Calculated properties

According to r2SCAN+rVV10, Mg2AuInSe4 [I-42m] has an energy separation between the two highest valence bands of 0.00 eV.
At the DFT-r2SCAN level, vaterite-type YBO3 [C2/c, no. 15] shows an energy separation between the two highest valence bands of 0.00 eV.
At the r2SCAN+rVV10 level, Pb2Cs3I2Br5 [I4/mmm, no. 139] shows an energy separation between the two highest valence bands of 0.28 eV.
At the DFT-r2SCAN level, Ta3AgO8 [Ibam, no. 72] shows an energy separation between the two highest valence bands of 0.07 eV.
At the r2SCAN+rVV10 level, ordered K0.5Li0.5AlCl4 [R-3, no. 148] shows an energy separation between the two highest valence bands of 0.00 eV.
According to r2SCAN+rVV10, NaLiPbBr4 [Imma] has an energy separation between the two highest valence bands of 0.12 eV.
At the r2SCAN+rVV10 level, C16H12I2 [R-3m, no. 166] shows an energy separation between the two highest valence bands of 0.00 eV.
According to DFT-r2SCAN, ordered PbZr0.5Ti0.5O3 [R3m, no. 160] has an energy separation between the two highest valence bands of 0.37 eV.